Computed values

Formula	Space group	Functional	Remark	Polycrystalline longitudinal sound velocity [km/s]	Isotropic aggregate V_S [km/s]	Debye temperature from elastic constants [K]
MnTlAl2	I4/mmm	PBEsol	not the ground state	3.805	1.873	246.4
Ta3Ni	Pm-3n	EAM (force field)	-	3.554	1.608	211.8